Calculated properties

Cu1 Ga2 Ir2 Zn1 Zr3 (Amm2, #38) by DFT (r2SCAN) → plasma frequency 3.07 eV, r.m.s. Fermi speed 3.35 ×10⁵ m/s, electrical resistivity times electron MFP 21.6 ×10⁻¹⁶ Ω m², lowest free-carrier plasma energy 1.54 eV, Drude plasma energy (maximum over directions) 4.76 eV, best-axis ρλ 10.0 ×10⁻¹⁶ Ω m²
SrIn (Fdd2) by DFT (r2SCAN) → plasma frequency 0.91 eV, r.m.s. Fermi speed 2.51 ×10⁵ m/s, electrical resistivity times electron MFP 161 ×10⁻¹⁶ Ω m², lowest free-carrier plasma energy 0.68 eV, Drude plasma energy (maximum over directions) 1.13 eV, best-axis ρλ 107 ×10⁻¹⁶ Ω m²
Ca1 La2 Sb4 Y1 (P2/m, #10) by r²SCAN+rVV10 → plasma frequency 2.54 eV, r.m.s. Fermi speed 4.08 ×10⁵ m/s, electrical resistivity times electron MFP 33.7 ×10⁻¹⁶ Ω m², lowest free-carrier plasma energy 2.40 eV, Drude plasma energy (maximum over directions) 2.65 eV, best-axis ρλ 30.9 ×10⁻¹⁶ Ω m²
Ni9Ga2S2 (I-4m2) by DFT (r2SCAN) → plasma frequency 2.64 eV, r.m.s. Fermi speed 2.32 ×10⁵ m/s, electrical resistivity times electron MFP 18.5 ×10⁻¹⁶ Ω m², lowest free-carrier plasma energy 2.02 eV, Drude plasma energy (maximum over directions) 2.89 eV, best-axis ρλ 15.5 ×10⁻¹⁶ Ω m²
Al1 Gd2 Ni2 (Immm, #71) by DFT (r2SCAN) → plasma frequency 3.26 eV, r.m.s. Fermi speed 3.32 ×10⁵ m/s, electrical resistivity times electron MFP 16.5 ×10⁻¹⁶ Ω m², lowest free-carrier plasma energy 2.67 eV, Drude plasma energy (maximum over directions) 3.81 eV, best-axis ρλ 14.4 ×10⁻¹⁶ Ω m²
Ni4 Pd1 Ta1 (F-43m, #216) by DFT (r2SCAN) → plasma frequency 3.35 eV, r.m.s. Fermi speed 3.17 ×10⁵ m/s, electrical resistivity times electron MFP 14.8 ×10⁻¹⁶ Ω m², transport spin polarization P_t -35 %
Ca3 Sc1 Te4 (Cmmm, #65) by r²SCAN+rVV10 → plasma frequency 2.64 eV, r.m.s. Fermi speed 4.87 ×10⁵ m/s, electrical resistivity times electron MFP 35.0 ×10⁻¹⁶ Ω m², lowest free-carrier plasma energy 2.41 eV, Drude plasma energy (maximum over directions) 2.90 eV, best-axis ρλ 28.7 ×10⁻¹⁶ Ω m²
Au3 Sn1 Sr4 (Pmm2, #25) by DFT (r2SCAN) → plasma frequency 3.14 eV, r.m.s. Fermi speed 4.16 ×10⁵ m/s, electrical resistivity times electron MFP 24.1 ×10⁻¹⁶ Ω m², lowest free-carrier plasma energy 2.24 eV, Drude plasma energy (maximum over directions) 3.90 eV, best-axis ρλ 16.1 ×10⁻¹⁶ Ω m²
Mn1 Nb1 Ni4 (C2/m, #12) by DFT (r2SCAN) → plasma frequency 2.82 eV, r.m.s. Fermi speed 2.75 ×10⁵ m/s, electrical resistivity times electron MFP 18.5 ×10⁻¹⁶ Ω m², lowest free-carrier plasma energy 1.99 eV, Drude plasma energy (maximum over directions) 3.71 eV, best-axis ρλ 10.1 ×10⁻¹⁶ Ω m²
Mg1 Ru1 Sc2 (P4/mmm, #123) by DFT (r2SCAN) → plasma frequency 3.50 eV, r.m.s. Fermi speed 4.92 ×10⁵ m/s, electrical resistivity times electron MFP 20.4 ×10⁻¹⁶ Ω m², lowest free-carrier plasma energy 2.89 eV, Drude plasma energy (maximum over directions) 4.49 eV, best-axis ρλ 13.0 ×10⁻¹⁶ Ω m²
Ti4FeRh5 (P4/mmm) by DFT (r2SCAN) → plasma frequency 4.30 eV, r.m.s. Fermi speed 3.43 ×10⁵ m/s, electrical resistivity times electron MFP 9.58 ×10⁻¹⁶ Ω m², lowest free-carrier plasma energy 2.29 eV, Drude plasma energy (maximum over directions) 5.01 eV, best-axis ρλ 7.09 ×10⁻¹⁶ Ω m²
Nb3 Ru4 Zr1 (Pmmm, #47) by DFT (r2SCAN) → plasma frequency 5.09 eV, r.m.s. Fermi speed 3.95 ×10⁵ m/s, electrical resistivity times electron MFP 8.41 ×10⁻¹⁶ Ω m², lowest free-carrier plasma energy 4.27 eV, Drude plasma energy (maximum over directions) 5.53 eV, best-axis ρλ 7.21 ×10⁻¹⁶ Ω m²
Bi2 Pd6 Sn1 (I4mm, #107) by DFT (r2SCAN) → plasma frequency 3.39 eV, r.m.s. Fermi speed 4.67 ×10⁵ m/s, electrical resistivity times electron MFP 21.9 ×10⁻¹⁶ Ω m², lowest free-carrier plasma energy 2.62 eV, Drude plasma energy (maximum over directions) 3.72 eV, best-axis ρλ 18.5 ×10⁻¹⁶ Ω m²
Pd1 Pt1 Zn1 Zr1 (I-4m2, #119) by DFT (r2SCAN) → plasma frequency 2.40 eV, r.m.s. Fermi speed 3.63 ×10⁵ m/s, electrical resistivity times electron MFP 35.8 ×10⁻¹⁶ Ω m², lowest free-carrier plasma energy 1.48 eV, Drude plasma energy (maximum over directions) 2.74 eV, best-axis ρλ 29.2 ×10⁻¹⁶ Ω m²
La1 Mg1 Sn1 (Pnma, #62) by DFT (r2SCAN) → plasma frequency 2.18 eV, r.m.s. Fermi speed 3.37 ×10⁵ m/s, electrical resistivity times electron MFP 40.2 ×10⁻¹⁶ Ω m², lowest free-carrier plasma energy 1.77 eV, Drude plasma energy (maximum over directions) 2.49 eV, best-axis ρλ 34.2 ×10⁻¹⁶ Ω m²
LaNi3Sn2 (P-62m) by DFT (r2SCAN) → plasma frequency 2.45 eV, r.m.s. Fermi speed 2.69 ×10⁵ m/s, electrical resistivity times electron MFP 24.1 ×10⁻¹⁶ Ω m², lowest free-carrier plasma energy 1.63 eV, Drude plasma energy (maximum over directions) 3.56 eV, best-axis ρλ 12.3 ×10⁻¹⁶ Ω m²
Ba2Pd6GaSn (C2/m) by DFT (r2SCAN) → plasma frequency 3.03 eV, r.m.s. Fermi speed 4.67 ×10⁵ m/s, electrical resistivity times electron MFP 27.6 ×10⁻¹⁶ Ω m², lowest free-carrier plasma energy 2.65 eV, Drude plasma energy (maximum over directions) 3.31 eV, best-axis ρλ 23.8 ×10⁻¹⁶ Ω m²
La4 Ni1 Rh1 (P21/m, #11) by DFT (r2SCAN) → plasma frequency 3.09 eV, r.m.s. Fermi speed 3.11 ×10⁵ m/s, electrical resistivity times electron MFP 17.3 ×10⁻¹⁶ Ω m², lowest free-carrier plasma energy 2.66 eV, Drude plasma energy (maximum over directions) 3.51 eV, best-axis ρλ 13.8 ×10⁻¹⁶ Ω m²
Ru2 Sc4 Sn1 Zn1 (R-3m, #166) by DFT (r2SCAN) → plasma frequency 3.61 eV, r.m.s. Fermi speed 4.61 ×10⁵ m/s, electrical resistivity times electron MFP 17.9 ×10⁻¹⁶ Ω m², lowest free-carrier plasma energy 3.54 eV, Drude plasma energy (maximum over directions) 3.73 eV, best-axis ρλ 17.8 ×10⁻¹⁶ Ω m²
Fe1 Rh4 Zn3 (Pmmm, #47) by DFT (r2SCAN) → plasma frequency 4.64 eV, r.m.s. Fermi speed 5.24 ×10⁵ m/s, electrical resistivity times electron MFP 13.3 ×10⁻¹⁶ Ω m², lowest free-carrier plasma energy 2.51 eV, Drude plasma energy (maximum over directions) 5.95 eV, best-axis ρλ 7.76 ×10⁻¹⁶ Ω m²
Al1 Ge1 La3 (Fmmm, #69) by DFT (r2SCAN) → plasma frequency 2.31 eV, r.m.s. Fermi speed 3.30 ×10⁵ m/s, electrical resistivity times electron MFP 33.1 ×10⁻¹⁶ Ω m², lowest free-carrier plasma energy 1.53 eV, Drude plasma energy (maximum over directions) 3.04 eV, best-axis ρλ 21.7 ×10⁻¹⁶ Ω m²
Pa1 S6 Sc2 Tl3 (C2/m, #12) by r²SCAN+rVV10 → plasma frequency 2.04 eV, r.m.s. Fermi speed 3.45 ×10⁵ m/s, electrical resistivity times electron MFP 42.9 ×10⁻¹⁶ Ω m², lowest free-carrier plasma energy 1.16 eV, Drude plasma energy (maximum over directions) 2.41 eV, best-axis ρλ 31.0 ×10⁻¹⁶ Ω m²
Al6 Ir5 Pt1 (Cmmm, #65) by DFT (r2SCAN) → plasma frequency 5.45 eV, r.m.s. Fermi speed 8.25 ×10⁵ m/s, electrical resistivity times electron MFP 14.4 ×10⁻¹⁶ Ω m², lowest free-carrier plasma energy 4.19 eV, Drude plasma energy (maximum over directions) 7.31 eV, best-axis ρλ 7.32 ×10⁻¹⁶ Ω m²
As2 Pd6 Zn1 (C2/m, #12) by DFT (r2SCAN) → plasma frequency 4.58 eV, r.m.s. Fermi speed 5.43 ×10⁵ m/s, electrical resistivity times electron MFP 13.6 ×10⁻¹⁶ Ω m², lowest free-carrier plasma energy 3.99 eV, Drude plasma energy (maximum over directions) 4.92 eV, best-axis ρλ 12.3 ×10⁻¹⁶ Ω m²
Y3Mn2Fe7 (R-3m) by DFT (r2SCAN) → plasma frequency 2.82 eV, r.m.s. Fermi speed 3.63 ×10⁵ m/s, electrical resistivity times electron MFP 26.1 ×10⁻¹⁶ Ω m², lowest free-carrier plasma energy 2.00 eV, Drude plasma energy (maximum over directions) 3.15 eV, best-axis ρλ 21.5 ×10⁻¹⁶ Ω m²
Rh2 Zn5 (Pbam, #55) by DFT (r2SCAN) → plasma frequency 4.62 eV, r.m.s. Fermi speed 5.89 ×10⁵ m/s, electrical resistivity times electron MFP 16.2 ×10⁻¹⁶ Ω m², lowest free-carrier plasma energy 2.84 eV, Drude plasma energy (maximum over directions) 6.80 eV, best-axis ρλ 8.36 ×10⁻¹⁶ Ω m²
Al4 Cu1 Ga1 (C2/m, #12) by DFT (r2SCAN) → plasma frequency 9.40 eV, r.m.s. Fermi speed 12.5 ×10⁵ m/s, electrical resistivity times electron MFP 7.39 ×10⁻¹⁶ Ω m², lowest free-carrier plasma energy 8.81 eV, Drude plasma energy (maximum over directions) 10.01 eV, best-axis ρλ 6.62 ×10⁻¹⁶ Ω m²
Ba1 In1 Pd2 Sn1 (P4/nmm, #129) by DFT (r2SCAN) → plasma frequency 4.33 eV, r.m.s. Fermi speed 6.30 ×10⁵ m/s, electrical resistivity times electron MFP 17.0 ×10⁻¹⁶ Ω m², lowest free-carrier plasma energy 2.42 eV, Drude plasma energy (maximum over directions) 5.02 eV, best-axis ρλ 12.8 ×10⁻¹⁶ Ω m²
Co1 Hf1 P1 (P21/m, #11) by DFT (r2SCAN) → plasma frequency 1.89 eV, r.m.s. Fermi speed 2.43 ×10⁵ m/s, electrical resistivity times electron MFP 35.6 ×10⁻¹⁶ Ω m², lowest free-carrier plasma energy 1.51 eV, Drude plasma energy (maximum over directions) 2.48 eV, best-axis ρλ 22.6 ×10⁻¹⁶ Ω m²
Ca8 La1 Pd6 (R-3, #148) by DFT (r2SCAN) → plasma frequency 2.40 eV, r.m.s. Fermi speed 4.21 ×10⁵ m/s, electrical resistivity times electron MFP 37.5 ×10⁻¹⁶ Ω m², lowest free-carrier plasma energy 2.34 eV, Drude plasma energy (maximum over directions) 2.52 eV, best-axis ρλ 33.2 ×10⁻¹⁶ Ω m²
Ga4 Pd1 Rh3 (Pmmm, #47) by DFT (r2SCAN) → plasma frequency 5.06 eV, r.m.s. Fermi speed 4.74 ×10⁵ m/s, electrical resistivity times electron MFP 11.7 ×10⁻¹⁶ Ω m², lowest free-carrier plasma energy 4.71 eV, Drude plasma energy (maximum over directions) 5.44 eV, best-axis ρλ 9.87 ×10⁻¹⁶ Ω m²
Co3N (P6322) by DFT (r2SCAN) → plasma frequency 1.43 eV, r.m.s. Fermi speed 1.36 ×10⁵ m/s, electrical resistivity times electron MFP 39.5 ×10⁻¹⁶ Ω m², lowest free-carrier plasma energy 0.94 eV, Drude plasma energy (maximum over directions) 1.61 eV, best-axis ρλ 32.2 ×10⁻¹⁶ Ω m²